crystal & space group & case & functional & remark & result \\
\hline
SnGe₇Te₈ & No. 160 & hole carriers & HSE06+SOC & - & S at carrier concentration 1e+18 cm⁻³ and T = 900 K 153 uV/K; S at carrier concentration 1e+19 cm⁻³ and T = 900 K 374 uV/K; S at carrier concentration 1e+20 cm⁻³ and T = 900 K 229 uV/K; S at carrier concentration 1e+21 cm⁻³ and T = 900 K 68 uV/K \\
Li₂TaNbO₆ & No. 99 & CB electrons & r2SCAN+SOC & - & S at carrier concentration 1e+18 cm⁻³ and T = 900 K -656 uV/K; S at carrier concentration 1e+19 cm⁻³ and T = 900 K -458 uV/K; S at carrier concentration 1e+20 cm⁻³ and T = 900 K -260 uV/K; S at carrier concentration 1e+21 cm⁻³ and T = 900 K -77 uV/K \\
B2 AgF & - & hole carriers & HSE06+SOC & - & S at carrier concentration 1e+18 cm⁻³ and T = 900 K 700 uV/K; S at carrier concentration 1e+19 cm⁻³ and T = 900 K 701 uV/K; S at carrier concentration 1e+20 cm⁻³ and T = 900 K 506 uV/K; S at carrier concentration 1e+21 cm⁻³ and T = 900 K 311 uV/K \\
NaCuO & No. 139 & hole carriers & r2SCAN+SOC & The holes are so heavy that they may hop rather than move in bands, which the calculation assumes & S at carrier concentration 1e+18 cm⁻³ and T = 900 K 864 uV/K; S at carrier concentration 1e+19 cm⁻³ and T = 900 K 675 uV/K; S at carrier concentration 1e+20 cm⁻³ and T = 900 K 477 uV/K; S at carrier concentration 1e+21 cm⁻³ and T = 900 K 280 uV/K \\
BaSrMgAsP & Cmc21 & holes & HSE06+SOC & - & S at carrier concentration 1e+18 cm⁻³ and T = 900 K 668 uV/K; S at carrier concentration 1e+19 cm⁻³ and T = 900 K 471 uV/K; S at carrier concentration 1e+20 cm⁻³ and T = 900 K 282 uV/K; S at carrier concentration 1e+21 cm⁻³ and T = 900 K 122 uV/K \\
Sr₂Ca₂Bi₂O & No. 139 & CB electrons & HSE06+SOC & - & S at carrier concentration 1e+18 cm⁻³ and T = 900 K -425 uV/K; S at carrier concentration 1e+19 cm⁻³ and T = 900 K -282 uV/K; S at carrier concentration 1e+20 cm⁻³ and T = 900 K -124 uV/K \\
BiIn₃S₄ & No. 9 & hole carriers & HSE06+SOC & - & S at carrier concentration 1e+18 cm⁻³ and T = 900 K 480 uV/K; S at carrier concentration 1e+19 cm⁻³ and T = 900 K 508 uV/K; S at carrier concentration 1e+20 cm⁻³ and T = 900 K 314 uV/K; S at carrier concentration 1e+21 cm⁻³ and T = 900 K 121 uV/K \\
AlAsO₃ & No. 148 & CB electrons & HSE06+SOC & - & S at carrier concentration 1e+18 cm⁻³ and T = 900 K -784 uV/K; S at carrier concentration 1e+19 cm⁻³ and T = 900 K -586 uV/K; S at carrier concentration 1e+20 cm⁻³ and T = 900 K -388 uV/K; S at carrier concentration 1e+21 cm⁻³ and T = 900 K -190 uV/K \\